Computed values

Slack's formula on r2SCAN's elastic constants gives Sr2ZnSi2O7 (P-421m) a lattice thermal conductivity at 300 K by Slack's formula of 3.5 W/(m K).